First-principles data

- K2Fe2O(BO3)2 (P321): r²SCAN+U 2p orbital population per O atom (occupied states) 5.1, occupied O 2p band centre relative to the VBM -2.65 eV
- Al4 La5 Mg1 (P4/mmm): DFT-r2SCAN bulk modulus 45.9 GPa
- Hf2Ni2InSb (I-42d): DFT-r2SCAN shear modulus G 82.6 GPa, elastic modulus (E) 206 GPa, Poisson's ratio 0.25, D_calc 10.5 g cm⁻³, bulk modulus 136 GPa, universal anisotropy factor A_U 0.04
- CrB(111)/KCuO2(010) interface: r²SCAN+rVV10 (remark: this method failed a lab check: work of separation) separation work 0.29 J/m^2
- BaSrCu3O5 (Amm2): DFT-PBEsol average volume per atom 14 Å³ per atom
- Ba1 O4 Sb2 (C2/m): r²SCAN+rVV10 frequency of the highest phonon mode 740 cm^-1, maximum ω_LO(Γ) 740 cm^-1, average phonon wavenumber 281 cm^-1, T_D derived from the average phonon frequency 540 K, widest gap in the phonon density of states 52 cm^-1, zero-point energy (ZPE) 52.3 meV per atom
- Cr1 Se2 Te4 W2 (P3m1): N12-SX calculated E_gap 0.0 eV
- Ga2 Se2 Te1 (Cc): r²SCAN+rVV10 electron DOS mass m_de 0.47 mₑ, N_c at 300 K 8.2e+18 per cm³, energy separation to the next conduction band 0.00 eV, hole effective mass 0.86 mₑ, valence band DOS mass 1.4 mₑ, effective valence band density of states (300 K) 4.2e+19 per cm³
- C2 Ti1 V2 (Immm): DFT-r2SCAN F_vib(50 K) 80 meV per atom, F_vib(100 K) 79 meV per atom, F_vib(200 K) 74 meV per atom, F_vib(298 K) 62 meV per atom, F_vib(600 K) -8 meV per atom, F_vib(1000 K) -154 meV per atom
- La1 Mg1 Si2 (I41/amd): DFT-r2SCAN magnitude of e²qQ/h at the Mg site 1.69 MHz, max. NQR freq. (Mg) 0.484 MHz
- Ba4 Cl6 O1 (P63mc): r²SCAN+rVV10 (remark: without LO-TO splitting) top zone-centre optical mode 341 cm^-1
- Ca3Cu2Ga9 (Immm): DFT-r2SCAN (remark: metallic, and in good metals electrons carry most of the heat) speed of sound (longitudinal) 4.76 km s⁻¹, transverse elastic wave velocity v_t 2.83 km s⁻¹, average speed of sound 3.13 km s⁻¹, Θ_D 355 K, amorphous limit of the lattice thermal conductivity 0.84 W/(m K)
- C22H24N4O4Zn (P-1): r²SCAN+rVV10 2p orbital population per N atom (occupied states) 3.4, occupied N 2p band centre relative to the VBM -4.40 eV, 1s orbital population per H atom (occupied states) 0.7, occupied H 1s band centre relative to the VBM -5.74 eV, 3d orbital population per Zn atom (occupied states) 10, occupied Zn 3d band centre relative to the VBM -4.18 eV
- Br2 Cl4 Cs2 V1 (I4/mmm): r²SCAN+U+rVV10 E above hull 14 meV per atom, D_calc 3.78 g cm⁻³
- Cu2Sb-type MnAlGe (P4/nmm), Mn-site Si, doped with 25% silicon: DFT-PBEsol unit cell dimension a 3.904 Å, cell length c 5.756 Å, avg. dopant–NN distance (12 neighbors) 2.640 Å, atomic volume change ΔΩ/Ω_0 1.667 %
- CuC10N4H4S4Cl2 (P-1): r²SCAN+rVV10 E_f 0.1 eV per atom
- C2 Ge2 Nb3 Ti1 (P3m1): DFT-PBEsol elastic stiffness constant C33 281.1 GPa, elastic stiffness constant C44 159.8 GPa, ν_H 0.294, longitudinal sound velocity v_l (polycrystalline) 6.528 km s⁻¹, speed of sound (shear waves, polycrystal) 3.523 km s⁻¹, θ_D from elastic constants 488.2 K
- Ir(111) coating on anatase-type TiO2(101): r²SCAN+rVV10 film–substrate separation 2.03 Å
- monoclinic HfO2 (P21/c), C on O's site next to Sr on Hf's site: DFT-HSE06 (remark: C_O–Sr_Hf(+4) may not be converged) spin magnetic moment in the +4 charge state 0 μ_B
- HfGeO4 (I41/a), interstitial Ge: DFT-HSE06 (remark: further charges may be stable) (4+/2+) thermodynamic transition level above the valence band edge 3.53 eV, (4+/2+) thermodynamic transition level below the conduction band edge 2.71 eV, (2+/0) thermodynamic transition level above the valence band edge 4.04 eV, (2+/0) thermodynamic transition level below the conduction band edge 2.20 eV, (0/2-) thermodynamic transition level above the valence band edge 4.51 eV, (0/2-) thermodynamic transition level below the conduction band edge 1.73 eV
- Cr2 Fe1 O6 Sn1 (R3): DFT-PBEsol lowest optical phonon frequency at Γ (imaginary shown as negative) 167.1 cm^-1
- PrAgOSe (P4/nmm): DFT-r2SCAN zz component of the Ag electric-field-gradient tensor in its principal axis system -1.85 ×10²¹ V/m², asymmetry parameter of the electric field gradient at Ag 0.00, zz component of the O electric-field-gradient tensor in its principal axis system 0.46 ×10²¹ V/m², asymmetry parameter of the electric field gradient at O 0.00, magnitude of e²qQ/h at the O site 0.284 MHz, max. NQR freq. (O) 0.085 MHz
- Au1 Rh6 Sc5 (Immm): DFT-r2SCAN hyperbolic window width 0.00 eV, average interband contribution to Im(ε) in the 800–2500 nm range 39
- DyAuGe (P63mc): DFT-r2SCAN absorption cross section per unit volume of a small sphere in water from 400 to 700 nm 11 μm²/μm³, absorption cross section per unit volume of a small sphere in water from 700 to 1350 nm 1.9 μm²/μm³